Calculated properties

Task: estimate the GGA-PBEsol result for hexagonal InKO$_2$ (P6$_3$/mmc).
Answer: electron effective mass 0.31 m₀

Q: What does r2SCAN+rVV10 give for Ca2P2Se6 (R-3) (at 600 K)?
A: The frequency at 50% cumulative lattice thermal conductivity for 100 nm grains is 43 cm^-1 and the frequency at 90% cumulative lattice thermal conductivity for 100 nm grains is 107 cm^-1.

Q: What does r2SCAN + SOC give for YWN3 (Cmcm)?
A: The r²SCAN energy gap with spin-orbit interaction is 1.43 eV.

Task: estimate the r2SCAN meta-GGA result for tetragonal Na$_3$PS$_4$ (P$\bar{4}$2$_1$c).
Answer: powder d$_{eff}$ 7.74 pm/V, d$_{max}$ for E(2ω) ∥ E(ω) 10.6 pm/V and Miller coefficient 0.331 pm/V

Task: estimate the r2SCAN+rVV10 with HSE06 band edges result for antimony(0001) [R$\bar{3}$m] on gallium antimonide (111)A [F$\bar{4}$3m] (remark: this method failed a lab check: a barrier's change between two metals on one substrate).
Answer: n-type barrier height 0.66 eV and p-type barrier height -0.04 eV
As measured, Sb on GaSb has a Schottky barrier for electrons of 0.42 eV (300 K, n-type, highest reported value).

Q: What does r2SCAN meta-GGA give for Th2N2S (P-3m1) (at 300 K)?
A: The single-grain lattice thermal conductivity κ$_l$ (a axis, 100 nm grain) is 11 W/mK, the phonon thermal conductivity in the b direction inside one 100 nm grain is 11 W/mK and the single-grain lattice thermal conductivity κ$_l$ (c axis, 100 nm grain) is 3.8 W/mK.

Task: estimate the r2SCAN meta-GGA result for orthorhombic AlLa$_{12}$Si$_5$ (Immm).
Answer: zz component of the Al electric-field-gradient tensor in its principal axis system -1.48 ×10²¹ V/m², aluminum electric field gradient (EFG) asymmetry parameter 0.82, absolute value of the nuclear quadrupole coupling constant of aluminum 5.24 MHz and highest ν$_{NQR}$(Al) 1.43 MHz

Q: What does r2SCAN+rVV10 give for orthorhombic SnY$_4$Te$_2$S (Imma)?
A: The Y–S nearest-neighbor distance is 2.86 Å, the Y–Sn nearest-neighbor distance is 2.96 Å and the Y–Te nearest-neighbor distance is 3.07 Å.

Task: estimate the r2SCAN meta-GGA result for monoclinic Bi$_3$SbSe$_2$Te$_4$ (Pm) (-2% isotropic strain within the (010) plane).
Answer: theoretical bandgap 0.2 eV

Task: estimate the r2SCAN+U result for monoclinic WMnLaKO$_6$ (P2$_1$).
Answer: theoretical bandgap 2.5 eV

Q: What does evGW@r2SCAN give for monoclinic CoCaS$_2$O$_8$ (C2/m)?
A: The theoretical bandgap is 8.0 eV.

Task: estimate the GGA-PBEsol result for orthorhombic Bi$_2$TeO$_6$ (Aea2).
Answer: enthalpy of formation -1.3 eV atom⁻¹

Q: What does r2SCAN meta-GGA give for monoclinic CuCeOTe (P2$_1$/m)?
A: The electron effective mass is 1.30 m₀.

Task: estimate the HSE06 hybrid DFT result for triclinic Al$_2$Si$_2$O$_7$ (P$\bar{1}$).
Answer: theoretical smallest direct gap 7.74 eV

Q: What does r2SCAN meta-GGA give for a (101) slab of strontianite (SrCO$_3$)?
A: The surface ionisation energy is 5.5 eV.

Q: What does PET-OMAD-S (machine-learned potential) give for L12 Rh$_3$Ta (uniaxially strained by -2.4% along [110])?
A: The E(ε) − E(0) is 11.04 meV atom⁻¹ and the uniaxial stress σ (positive in tension) is -10.81 GPa.

Q: What does r2SCAN meta-GGA give for Ag3Au2Zn4 (C2/m)?
A: The worst-axis resistivity scaling figure of merit ρ$_0$ × λ is 10.9 ×10⁻¹⁶ Ω m².

Q: What does HSE06 hybrid DFT give for monoclinic Ta$_2$BaO$_6$ (C2/m)?
A: The enthalpy of formation is -3.1 eV atom⁻¹.

Task: estimate the HSE06 hybrid DFT result for triclinic W$_2$BiAuO$_8$ (P$\bar{1}$).
Answer: electron effective mass 1.12 m₀

Task: estimate the r2SCAN+U result for monoclinic FeMnLaCaO$_6$ (Pc).
Answer: 300 K effective density of valence-band states N$_V$ 6.1e+19 cm^-3, VB1–VB2 splitting in the spin channel of the VBM 0.00 eV and separation of the valence-band edges of the two spin channels 0.60 eV

Task: estimate the r2SCAN+U result for GaCrSbO6 (P42nm).
Answer: calculated density 6.07 g/cm^3 and formation energy ΔE$_{cp}$ relative to the most competing phases 27 meV atom⁻¹

Task: estimate the r2SCAN+rVV10 result for orthorhombic C$_{10}$H$_{10}$BCl$_2$F$_4$Mo (Pmmn).
Answer: 1s-projected electron count per H site in the occupied bands 0.6, hydrogen 1s band centre (filled states only, valence band top at zero) -6.56 eV, 3p-projected electron count per Cl site in the occupied bands 5.4, chlorine 3p band centre (filled states only, valence band top at zero) -2.22 eV, 2p-projected electron count per F site in the occupied bands 5.6 and fluorine 2p band centre (filled states only, valence band top at zero) -4.13 eV

Task: estimate the r2SCAN+U result for monoclinic CrPb$_2$F$_7$ (P2$_1$/c).
Answer: c$_V$(298 K) 0.364 kJ/(kg K)

Task: estimate the r2SCAN meta-GGA result for TaNb6Ga (Pm-3).
Answer: zz component of the Ta electric-field-gradient tensor in its principal axis system 0.00 ×10²¹ V/m², zz component of the Nb electric-field-gradient tensor in its principal axis system 12.6 ×10²¹ V/m², niobium electric field gradient (EFG) asymmetry parameter 0.75, absolute value of the nuclear quadrupole coupling constant of niobium 97.4 MHz, highest ν$_{NQR}$(Nb) 15.5 MHz and zz component of the Ga electric-field-gradient tensor in its principal axis system 0.00 ×10²¹ V/m²

Task: estimate the G0W0 from r2SCAN result for orthorhombic ScSe$_2$S (Cmcm).
Answer: single-shot GW inelastic MFP of excited electrons at 5 eV 1.8 nm, G0W0 hole lifetime at 2 eV 19.0 fs and G0W0 hole inelastic mean free path at 2 eV 9.1 nm

Q: What does DFT-LDA give for Ti2PtNiGe2 (R3m)?
A: The theoretical bandgap is 0.8 eV.

Task: estimate the HSE06 hybrid DFT result for a complex of the O vacancy and Hf-site Al in ZrHfO$_4$ (Pc) (compositionally ordered alloy).
Answer: metastable (2-/3-) defect level above the top of the valence band 5.19 eV and metastable (2-/3-) defect level below the bottom of the conduction band 0.39 eV

Task: estimate the an optimally tuned hybrid with spin-orbit coupling result for tetragonal AlCu$_2$BO$_4$ (I$\bar{4}$).
Answer: theoretical bandgap 3.4 eV

Q: What does r2SCAN meta-GGA give for rhombohedral CaLi$_2$Na$_2$P$_2$ (R$\bar{3}$m) (uniaxially strained by -2.4% along [1$\bar{1}$00])?
A: The E(ε) − E(0) is 3.190 meV atom⁻¹ and the uniaxial stress σ (positive in tension) is -2.233 GPa.

Q: What does r2SCAN+rVV10 give for Pt6Zn8Al (R-3)?
A: The atomic volume is 16 Å3/atom.

Task: estimate the r2SCAN+rVV10 result for triclinic LiHI$_3$ (P$\bar{1}$).
Answer: absolute value of the nuclear quadrupole coupling constant of hydrogen 0.077 MHz and highest ν$_{NQR}$(H) 0.058 MHz

Q: What does r2SCAN+rVV10 give for triclinic C$_{11}$H$_{16}$N$_2$O$_2$S (P$\bar{1}$)?
A: The mean net atomic charge of C from Bader analysis is 0.13 e, the mean net atomic charge of H from Bader analysis is 0.05 e, the mean net atomic charge of O from Bader analysis is -1.40 e, the mean net atomic charge of N from Bader analysis is -1.29 e and the mean net atomic charge of S from Bader analysis is 3.14 e.